First-principles data

DFT (r2SCAN) gives tetragonal PtNi9Ti2 in #123 an unscreened Drude plasma energy of 3.43 eV, a lowest bare plasma energy over all polarisations of 1.82 eV, a plasmonic quality factor −ε1/ε2 at 633 nm of 0.01, a solar absorptance of an opaque sample of 34 %, a visible light transmission (VLT) through a 10 nm film of 12 % and a width of the hyperbolic frequency range of 0.00 eV.
r2SCAN+rVV10 with HSE06 band edges predicts that H_As in zincblende InAs (in the growth environment that most promotes this defect) (remark: further charges may be stable) has a ΔHf (EF = E_VBM + Eg/2) of 2.44 eV.
r2SCAN+rVV10 predicts that a film of LaBO3(101) [Pnma] on TaON(100) [P21/c] has a work of separation per unit area of 1.46 J/m2, a shortest interfacial contact distance of 2.08 Å and an interfacial dipole shift of -1.70 eV.
DFT (r2SCAN) predicts that Co3MnSe4 in P-43m (at 300 K) has a phonon frequency below which 50% of the heat is carried of 38 cm^-1 and a phonon frequency below which 90% of the heat is carried of 107 cm^-1.
optB88-vdW predicts that Y3ZnCu2 in P4/mmm has a DOS within ~0.2 eV of EF of 0.702 states/eV per atom.
DFT (r2SCAN) predicts that Ge_Al in orthorhombic AlCr5 in #65 (1 of 4 replaced) (remark: doubtful) has a total spin moment per cell of 11.03 μB and a maximum site-projected spin moment of 2.642 μB.
hybrid DFT (HSE06) gives triclinic CsGeTaS5 in #2 a calculated minimum direct band gap of 1.71 eV.
DFT (r2SCAN) gives tetragonal MnMgCu2S4 in #121 a CIE L* of 40, a color coordinate a* of -3, a CIELAB yellow-blue coordinate b* of -22 and a C* value in CIELAB color space of 22.
DFT-LDA predicts that trigonal Ag2SrSe2 in #164 has a calculated minimum direct energy gap of 0.267 eV.
DFT (r2SCAN) predicts that orthorhombic Ti2PbBaO6 in #38 has a magnetization M of 0.00 μ_B/atom.
r2SCAN+rVV10 predicts that tetragonal CeCs2Se2Cl2 in #139 has an n-type DOS effective mass of 44 m_0, an effective DOS Nc (T = 300 K) of 7.4e+21 cm^-3, a spacing of the two lowest CBs of 0.04 eV, an effective mass (holes) of 0.56 m_0, a mdh* of 1.5 m_0 and a NV (300 K) of 4.5e+19 cm^-3.
r2SCAN with spin–orbit coupling predicts that holes in SrLaMgNbO6 in I-4 has a Seebeck coefficient at 300 K and a carrier concentration of 1e+18 cm⁻³ of 717 μV/K, a Seebeck coefficient at 300 K and a carrier concentration of 1e+19 cm⁻³ of 519 μV/K, a Seebeck coefficient at 300 K and a carrier concentration of 1e+20 cm⁻³ of 326 μV/K and a Seebeck coefficient at 300 K and a carrier concentration of 1e+21 cm⁻³ of 160 μV/K.
WC gives LiYPdPb in F-43m (on the lattice of LiYPdSn) a calculated minimum direct energy gap of 0.861 eV.
DFT (r2SCAN) gives rhombohedral RhSrF6 in #148 a mh (∥ ab) of 11 m_0 and a c-axis hole effective mass of 13 m_0.
GFN1-xTB (tight binding) predicts that hcp Ir in P63/mmc has an energy relative to fcc of 63.34 meV/atom.
DFT (PBEsol) gives monoclinic SnMgP2O8 in #12 a volume of 11.5 A^3/atom.
PBEsol+DMFT gives tetragonal ZnPd6Co in #123 a largest lasting magnetic moment of any d shell in the paramagnetic regime of 1.869 μB and a max. instantaneous d moment of 1.973 μB.
HSE06 with spin-orbit coupling where it matters, at 300 K predicts that tetragonal Al2SiSe in #122 has a HSE06 hole DOS mass of 2.14 m_0.
DFT (r2SCAN) gives rhombohedral Cr3Mg2YS8 in #166 an average volume of yttrium atoms by Bader partitioning of 13.8 Å3, an average volume of magnesium atoms by Bader partitioning of 6.6 Å3, an average volume of chromium atoms by Bader partitioning of 10.0 Å3 and an average volume of sulfur atoms by Bader partitioning of 28.3 Å3.
DFT (r2SCAN) gives WC-type VN in P-6m2 a main component Vzz of the EFG tensor at V of -0.78 ×10²¹ V/m², an electric field gradient asymmetry η at the vanadium nucleus of 0.00, a V NQCC (absolute value) of 0.978 MHz, a highest V NQR frequency of 0.210 MHz, a main component Vzz of the EFG tensor at N of -0.14 ×10²¹ V/m² and an electric field gradient asymmetry η at the nitrogen nucleus of 0.00.
DFT (r2SCAN) predicts that orthorhombic Ga3Pt2Ba in #63 has a calculated Eg of 0.00 eV.
DFT (r2SCAN) gives tetragonal Cu2ScLa in #123 an absorptive part of the interband relative permittivity at 0.5 eV of 69, an absorptive part of the interband relative permittivity at 0.75 eV of 55, an absorptive part of the interband relative permittivity at 1 eV of 31, an absorptive part of the interband relative permittivity at 1.25 eV of 16, an absorptive part of the interband relative permittivity at 1.5 eV of 13 and an absorptive part of the interband relative permittivity at 2 eV of 13.
r2SCAN+U shifted to the HSE06 gap predicts that monoclinic NiLiO2 in #14 has a calculated offset of the absorption onset above the band gap of 0.45 eV, a threshold energy for direct absorption of 10 per micrometer of 2.69 eV, a direct contribution to the absorption coefficient at 589 nm of 0.00 per μm and a photovoltaic efficiency limit of a 0.5 μm film from direct optical transitions of 8.1 %.
DFT (r2SCAN) predicts that tetragonal ZnPt5Ta4 in #123 has a partial DOS of Ta 5d states at EF per eV and Ta atom of 0.57, a partial DOS of Pt 5d states at EF per eV and Pt atom of 0.22 and a partial DOS of Zn 3d states at EF per eV and Zn atom of 0.005.
GFN1-xTB (tight binding) gives NiSi2 in Fm-3m (+3.6% biaxial strain in the (111) plane) a lowest zone-center optical phonon frequency (negative if imaginary) of 128.6 cm^-1.
DFT (r2SCAN) gives monoclinic InAgBa in #12 a stiffness matrix element C44 of 10.4 GPa, a stiffness matrix element C55 of 14.2 GPa, a stiffness matrix element C66 of 10.5 GPa, a stiffness matrix element C15 of 2.6 GPa, a stiffness matrix element C25 of 4.8 GPa and a stiffness matrix element C35 of -9.0 GPa.
HSEsol gives a (111) slab of cubic Ga2Sc6N in #225 (t_film = 15.0 Å) a DOS within ~0.2 eV of EF of 0.645 states/eV per atom.
optB88-vdW predicts that monoclinic BiBa5AsO2 in #8 has a calculated Eg of 1.18 eV.
DFT (r2SCAN) gives PdGa5 in I4/mcm a percent change in lattice parameter a per 1% change in volume of 0.42 and a percent change in lattice parameter c per 1% change in volume of 0.16.
r2SCAN+rVV10 with HSE06 band edges predicts that bismite-type Bi2O3(010) covered by Pt(111) has a Schottky barrier to the conduction band of 1.76 eV.
r2SCAN shifted to the HSE06 gap gives X1 phase Y2SiO5 a threshold energy for direct absorption of 1 per micrometer of 6.78 eV, a calculated offset of the absorption onset above the band gap of 0.26 eV, a threshold energy for direct absorption of 10 per micrometer of 7.22 eV, a direct contribution to the absorption coefficient at 589 nm of 0.00 per μm and a photovoltaic efficiency limit of a 0.5 μm film from direct optical transitions of 0.0 %.
r2SCAN+rVV10 gives monoclinic RaNaPS4 in #11 an effective mass of holes in the b direction of 0.52 m_0, a hole mass 20° off [10−1] of 2.2 m_0 and a hole mass 5° off [101] of 11 m_0.